Q: What does r²SCAN give for Ag4TeS [Imma, #74]?
A: The wavelength (dip in reflectance) is 510 nm and the reflectance (dip in reflectance) is 26 %.

Task: estimate the r2SCAN+rVV10 result for Cs2BiTe3 [Cmcm, #63].
Answer: volume 45.8 Å³ per atom

Q: What does r2SCAN and r2SCAN+rVV10 give for CH3Cl3Te [P21/c]?
A: The static dielectric constant is 7.4.

Q: What does r2SCAN+rVV10 give for MgTiO3(0001) [R-3] grown on CdSe(0001)A [P63mc]?
A: The work of separation is 0.907 J/m², the shortest distance across is 2.42 Å and the interface dipole is -1.97 eV.

Q: What does r²SCAN give for a Pt5PdCu6(0 0 1) slab [P2/m, #10] (t_film = 19.5 Å)?
A: The work function is 5.28 eV.

Q: What does r²SCAN give for Y3SeS2 [Immm, #71]?
A: The shear modulus is 44.9 GPa, the Young's modulus is 116 GPa, the Poisson ratio is 0.29, the density is 5.15 g/cm³, the hydrostatic bulk modulus is 93.8 GPa and the universal anisotropy index is 2.8.

Task: estimate the r2SCAN+rVV10 result for a PtIn31Te16Se32(2 0 -1) slab [Cm, #8].
Answer: surface energy 0.49 J/m²

Q: What does r2SCAN+rVV10 give for a-Al0.56Lu0.33Ti0.11O1.555 (remark: a learned potential made the glass)?
A: The harmonic heat capacity (100 K) is 0.160 J/(g K), the harmonic heat capacity (150 K) is 0.252 J/(g K), the harmonic heat capacity (200 K) is 0.329 J/(g K), the harmonic heat capacity (250 K) is 0.390 J/(g K), the harmonic heat capacity (300 K) is 0.436 J/(g K) and the harmonic heat capacity (400 K) is 0.498 J/(g K).

Task: estimate the r²SCAN result for Na3Np3ZrS8 [R-3m, #166].
Answer: quadrupole coupling size (Zr) 2.50 MHz and highest NQR line (Zr) 0.749 MHz

Q: What does r²SCAN give for Fe2NiAl [P4/mmm, #123]?
A: The mean Bader basin volume (Fe) is 12.8 Å³, the mean Bader basin volume (Ni) is 15.1 Å³ and the mean Bader basin volume (Al) is 6.7 Å³.

Q: What does r²SCAN give for Mn2Co5Ir13 [Cm, #8] (remark: the magnetic order is undecided)?
A: The magnetic moment is 0.00 μB per atom.

Task: estimate the r2SCAN+rVV10 result for Na3(NO3)(SO4)·H2O [P21/m, #11].
Answer: electron mass within layers 5.5 m_e, electron density of states mass 12 m_e, effective density of conduction states at 300 K 1e+21 per cm³, distance to the next conduction band 0.00 eV, hole mass 29 m_e and hole mass within layers 20 m_e

Task: estimate the r2SCAN+U result for Ni2Ti3V(PO4)6 [P1].
Answer: nearest neighbours (P–O) 1.50 Å, nearest neighbours (Ti–O) 1.86 Å, nearest neighbours (V–O) 1.94 Å and nearest neighbours (Ni–O) 2.10 Å

Task: estimate the DD-r2SCANH with spin-orbit coupling result for Cd2GaF7 [C2/m].
Answer: excess of the least direct gap over the band gap by DD-r2SCANH 0.04 eV

Task: estimate the r²SCAN result for ZrZn2Al [P4/mmm, #123].
Answer: formation energy -0.43 eV per atom

As measured, C (Fd-3m) has a = 3.57 Å (cubic, 298 K).
Q: What does HSEsol give for diamond (C)?
A: The lattice constant a is 3.535 Å.

Q: What does HSE give for a copper-on-silicon antisite (CuSi) in La3CuSiSe7 [P63, #173] (remark: further charges may be stable)?
A: The transition level above valence band (0/-1) is 0.32 eV, the transition level below conduction band (0/-1) is 1.96 eV, the transition level above valence band (-1/-2) is 0.79 eV, the transition level below conduction band (-1/-2) is 1.49 eV, the transition level above valence band (-2/-3) is 1.34 eV and the transition level below conduction band (-2/-3) is 0.93 eV.

Q: What does r²SCAN give for Ca2IrCu3Sn4 [P-4m2]?
A: The interband ε2 (0.5 eV) is 45, the interband ε2 (0.75 eV) is 44, the interband ε2 (1 eV) is 38, the interband ε2 (1.25 eV) is 33, the interband ε2 (1.5 eV) is 21 and the interband ε2 (2 eV) is 9.6.

Task: estimate the HSE result for a SrTeO4(0 1 0) slab [P2/c, #13] (t_film = 12.1 Å).
Answer: surface energy 0.40 J/m²

Q: What does r²SCAN give for Hf2TiNiRh2Al3 [Amm2, #38]?
A: The reflectance (450 nm) is 52 %, the reflectance (550 nm) is 55 %, the reflectance (633 nm) is 53 % and the reflectance (650 nm) is 53 %.

Q: What does r²SCAN give for Ni4ZnB [Immm, #71]?
A: The colour CIELAB (L*) is 82, the colour CIELAB (a*) is 0.00, the colour CIELAB (b*) is 10 and the colour CIELAB (C*) is 10.

Q: What does GLLB-SC give for Se2S [P21, #4]?
A: The hole mass (harmonic mean over directions) is 1.281 m_e.

Q: What does r2SCAN+DMFT at 600 K with a fixed double counting, paramagnetic give for TaNiB [Pmmn, #59]?
A: The paramagnet's gap by DMFT is 0.0 eV, the mass enhancement by DMFT is 1.11, the electronic heat capacity coefficient γ by DMFT, per formula unit is 2.6 mJ/(mol K²), the largest instantaneous local moment along one axis by DMFT is 1.06 μB and the paramagnet's largest lasting local moment along one axis by DMFT is 0.04 μB.

Q: What does GGA-PBEsol give for Sr3Ca2ZrIr [P4/nmm]?
A: The formation energy is -0.22 eV per atom.